First-principles data

r²SCAN run on AgZn4Al (C2/c) finished: energy above hull = 50 meV/atom, cohesive energy = 2.04 eV/atom, states at Fermi level = 0.21 per eV per atom, unenhanced Sommerfeld coefficient = 2.94 mJ/(mol K²), density = 7.12 g/cm³
PBEsol+DMFT run on BaSrVO4 (Cmcm) finished: electronic heat capacity coefficient γ = 37.212 mJ/(mol K²)